Simulation summary

compound  symmetry  case  theory  result
Zr2CO  R-3m  at 2 GPa  GGA-PBEsol  electron-phonon resistivity at 300 K 14.5 μΩ·cm
B2 TmZn  -  -  r2SCAN0  E_form -0.39 eV atom⁻¹